[PBEsol + SOC] SnPtSi (No. 166): resistivity at 300 K (a) = 15 μΩ cm, resistivity at 300 K (c) = 37 μΩ cm